crystal	symmetry	method	volume of the conventional unit cell (9 atoms) [Å³]
Ti6CO2	P-31m	LDA	106.0